DFT results

[SevenNet-0 (machine-learned potential)] orthorhombic Mn2FeSi2 (Immm, #71) (remark: doubtful: it relaxed to a cell whose proportions differ from the given one's by over 8%): unit cell volume = 120.5 Å³, number of formula units Z = 2